{"compound": "cubic Fe", "space_group": "Fm-3m, no. 225", "method": "PBE", "remark": "doubtful", "cell volume V (4 atoms) [Å³]": 40.89, "volume per atom [Å³]": 10.22}
{"compound": "C3O6N8", "space_group": "P21212", "method": "r²SCAN+rVV10", "unit-cell volume (Z = 4) [Å³]": 805.1}
{"compound": "tetragonal Ta3Nb2Zn", "space_group": "P4/mmm, no. 123", "method": "PBEsol", "conventional cell volume (6 atoms) [Å³]": 101.5}
{"compound": "double perovskite Ca2NiOsO6", "method": "r²SCANh", "unit cell volume (20 atoms) [Å³]": 224.8, "volume per atom [Å³]": 11.24}
{"compound": "rhombohedral FeNi", "space_group": "R-3m, no. 166", "method": "rMS-RPBEl", "unit cell volume (hexagonal axes) [Å³]": 66.80, "number of atoms in the cell": 6, "volume per atom [Å³]": 11.13}
{"compound": "tetragonal AgCuAlInTe4", "space_group": "I-4, no. 82", "method": "LDA", "conventional cell volume [Å³]": 457.7, "number of formula units Z": 2}
{"compound": "tetragonal La2ScAg3", "space_group": "P4/mmm, no. 123", "method": "mBEEF", "cell volume (Z = 1) [Å³]": 148.8, "volume per atom [Å³]": 24.80}
{"compound": "hexagonal La2Cu2I", "space_group": "P-6m2, no. 187", "method": "PBE", "conventional cell volume [Å³]": 139.9, "number of atoms in the cell": 5}
{"compound": "SrBePH", "space_group": "P3m1", "method": "PET-OMAD-S (machine-learned potential)", "cell volume [Å³]": 58.95, "number of formula units Z": 1}
{"compound": "hexagonal NbMoN2", "space_group": "P-6m2, no. 187", "method": "PET-OMat-S (machine-learned potential)", "cell volume V (Z = 1) [Å³]": 41.87}
{"compound": "CsLaCdS3", "space_group": "Cmcm", "method": "PBEsol", "unit cell volume [Å³]": 720.8, "number of atoms in the cell": 24}
{"compound": "orthorhombic ThSiC2", "space_group": "Cmce, no. 64", "method": "r2SCAN", "cell volume [Å³]": 454.1, "number of formula units Z": 8, "volume per atom [Å³]": 14.19}
{"compound": "tetragonal AlAs", "space_group": "P4_2/mnm, no. 136", "method": "PET-OMat-S (machine-learned potential)", "cell volume [Å³]": 197.6, "number of atoms in the cell": 8}
{"compound": "bcc In", "method": "PBE", "unit cell volume [Å³]": 55.58, "number of atoms in the cell": 2}
{"compound": "TiNbC2", "space_group": "R-3m", "method": "PBEsol", "unit-cell volume (hexagonal axes) [Å³]": 126.2, "number of atoms in the cell": 12}
{"compound": "trigonal Sc2InGaO6", "space_group": "P-3m1, no. 164", "method": "MACE-MPA-0+D3(BJ) (machine-learned potential)", "unit cell volume [Å³]": 123.6, "number of formula units Z": 1}